When orthorhombic BaI2 in Pnma is calculated with PBE0, the volume of the conventional unit cell is 519.6 Å³, the number of atoms in the cell is 12 and the volume per atom is 43.30 Å³.

We ran RPBE on B33 HfPt in Cmcm and found that its volume of the conventional unit cell is 154.9 Å³ and its number of formula units Z is 4.